r2SCAN with HSE06 band edges run on Re3B on SiGe(001) (remark: this method failed its lab check) finished: electron Schottky barrier = 0.67 eV, hole Schottky barrier = 0.36 eV
DFT (r2SCAN) run on La5O2NS4 in C2/m finished: N rms displacement from equilibrium along a, ⟨u_a²⟩^(1/2), at 298 K = 0.083 angstrom, rms displacement of N along the b axis at 298 K = 0.091 angstrom, rms vibrational amplitude of nitrogen in the c direction at 298 K = 0.088 angstrom, S rms displacement from equilibrium along a, ⟨u_a²⟩^(1/2), at 298 K = 0.088 angstrom, rms displacement of S along the b axis at 298 K = 0.089 angstrom, rms vibrational amplitude of sulfur in the c direction at 298 K = 0.094 angstrom
r2SCAN+rVV10 run on BaIn2Se2S2 in Cccm finished: Se rms displacement from equilibrium along a, ⟨u_a²⟩^(1/2), at 298 K = 0.115 angstrom, rms displacement of Se along the b axis at 298 K = 0.134 angstrom, rms vibrational amplitude of selenium in the c direction at 298 K = 0.109 angstrom, S rms displacement from equilibrium along a, ⟨u_a²⟩^(1/2), at 298 K = 0.113 angstrom, rms displacement of S along the b axis at 298 K = 0.118 angstrom, rms vibrational amplitude of sulfur in the c direction at 298 K = 0.123 angstrom
r2SCAN with spin–orbit coupling run on rhombohedral CuNbN2 in R-3m, negative charge carriers (e⁻) (remark: The undoped crystal's own electrons and holes change the coefficient by 10 μV/K or more up to 10¹⁸ per cm³ at 600 K and up to 10¹⁹ at 900 K, and the second set's often at heavier doping and lower temperature too. Those values hang on the gap, and on giving electrons and holes the same relaxation time. r2SCAN usually makes a gap too narrow. HSE06 gives these bands a gap of 1.12 eV) finished: Seebeck coefficient S at T = 900 K and doping concentration 1e+18 cm⁻³ = -58 μV K⁻¹, Seebeck coefficient S at T = 900 K and doping concentration 1e+19 cm⁻³ = -262 μV K⁻¹, Seebeck coefficient S at T = 900 K and doping concentration 1e+20 cm⁻³ = -283 μV K⁻¹, Seebeck coefficient S at T = 900 K and doping concentration 1e+21 cm⁻³ = -139 μV K⁻¹
DFT (r2SCAN) run on Ni5Ga3Si2 in Cmcm finished: Si 3p PDOS per atom integrated over occupied states = 2.9, normalized first moment of the occupied Si 3p projected density of states about EF = -4.51 eV
r2SCAN with spin–orbit coupling run on hexagonal titanium disulfide (TiS2) in P6_3mc (remark: The undoped crystal's own electrons and holes change the coefficient by 10 μV/K or more up to 10¹⁸ per cm³ at 300 K, up to 10²⁰ at 600 K and up to 10²⁰ at 900 K, and the second set's often at heavier doping and lower temperature too. Those values hang on the gap, and on giving electrons and holes the same relaxation time. r2SCAN usually makes a gap too narrow. HSE06 gives these bands a gap of 0.68 eV) finished: intrinsic conductivity per unit relaxation time (σ/τ) at room temperature = 0.13 ×10¹⁸ per Ω m s, intrinsic conductivity per unit relaxation time (σ/τ) at T = 600 K = 2.4 ×10¹⁸ per Ω m s, intrinsic conductivity per unit relaxation time (σ/τ) at T = 900 K = 8.0 ×10¹⁸ per Ω m s
r2SCAN+rVV10 run on cubic Tl6CdCl8 in Fm-3m finished: me* = 0.34 m₀
r2SCAN with spin–orbit coupling run on NaCa2VF8 in Cmmm finished: V orbital moment for magnetization along the c axis = -0.047 μ_B
DFT (r2SCAN) run on rhombohedral Li2CuGa2 in R-3m finished: bulk modulus B = 64 GPa
HISS run on orthorhombic WCoIr in Imm2 (remark: doubtful: it relaxed to a cell whose proportions differ from the given one's by over 8%) finished: mean density of states in a window of roughly ±0.2 eV centred on EF = 0.412 states/eV per atom, spin polarization P close to the Fermi level = -5.52 %, largest local spin magnetic moment μ_spin = 1.952 μ_B
r2SCAN+rVV10 run on film of SiO2 (100) [P4_12_12] on cubic InAs (110) finished: shortest interatomic distance across the interface = 1.83 angstrom
r2SCAN+rVV10 run on monoclinic Sr2Cd2Bi3 in C2/m finished: enthalpy of formation = -0.66 eV atom⁻¹
r2SCAN+rVV10 shifted to the HSE06 gap run on C26H8F2N4S4 in P-1 finished: refractive index extrapolated to infinite wavelength = 2.57, electronic part of the relative permittivity (εel) = 6.61, birefringence Δn at long wavelengths = 1.068, birefringence at a wavelength of 589 nm = 1.297, direct absorption edge (α = 1 μm⁻¹) = 0.84 eV, calculated offset of the absorption onset above the band gap = 0.05 eV
hybrid DFT (HSE06) run on SrTi(PO4)2 in C2/m, (101) surface, ending in 2 O over 2 O and P, from the bulk band edges finished: E_vac − E_VBM = 8.77 eV
r2SCAN+rVV10 run on triclinic KCuAuBr6 in P1 finished: electron effective mass for density of states calculations = 7.2 m₀, CB effective density of states at room temperature = 4.9e+20 cm⁻³, energy separation to the next conduction band of the same spin = 0.14 eV, valence-band hole effective mass = 14 m₀, DOS effective mass m*_DOS (holes) = 11 m₀, effective density of states in the valence band at room temperature = 8.8e+20 cm⁻³
DFT (r2SCAN) run on Ba3Zn2Al2 in Pbcm finished: density of states at the Fermi level = 0.67 per eV per atom
DFT (r2SCAN) run on Heusler HoAu2In finished: λe-ph = 0.68, relative contribution of the three lowest phonon branches to λ = 60 %, superconducting Tc without 4f moments = 1.5 K, anisotropic superconducting Tc neglecting 4f magnetic moments = 1.6 K, McMillan Tc neglecting 4f magnetic moments = 1.7 K, critical temperature Tc from the Allen–Dynes formula with the 4f electrons treated as nonmagnetic = 1.7 K
DFT (r2SCAN) run on hexagonal Sc5Sn3(10-11) surface in P6_3/mcm, outermost layer Sc, subsurface Sn finished: specific surface energy = 1.41 J/m2
r2SCAN with HSE06 band edges run on tetragonal Sr3BN3 in P4/mmm, Si_B, defect formation energy minimized over growth conditions finished: defect formation energy at the valence band maximum (q = -1) = 2.90 eV, defect formation energy at the valence band maximum (q = -2) = 4.50 eV
r2SCAN+rVV10 run on PbI2 on Bi2Te2Se finished: interface binding energy = 10.29 meV/Å^2, d_interlayer = 3.742 angstrom
DFT (r2SCAN) run on tetragonal ordered Ti3In0.75Al0.25 in P4/mmm finished: Ti 3d contribution to N(EF) in states per eV per Ti atom = 0.79, In 5s contribution to N(EF) in states per eV per In atom = 0.018, In 5p contribution to N(EF) in states per eV per In atom = 0.25, Al 3p contribution to N(EF) in states per eV per Al atom = 0.21
hybrid DFT (HSE06) run on tetragonal La2P in I4_1/amd finished: enthalpy of formation = -1.11 eV atom⁻¹
r2SCAN with spin–orbit coupling run on BaSr2O3 in P-3m1, electrons finished: Seebeck coefficient S at T = 900 K and doping concentration 1e+18 cm⁻³ = -668 μV K⁻¹, Seebeck coefficient S at T = 900 K and doping concentration 1e+19 cm⁻³ = -470 μV K⁻¹, Seebeck coefficient S at T = 900 K and doping concentration 1e+20 cm⁻³ = -275 μV K⁻¹, Seebeck coefficient S at T = 900 K and doping concentration 1e+21 cm⁻³ = -105 μV K⁻¹
r2SCAN+rVV10 run on orthorhombic Sr3PbTe4 in Pmmm finished: me*[010] = 0.066 m₀, me* along a = 1.9 m₀, electron effective mass along c = 18 m₀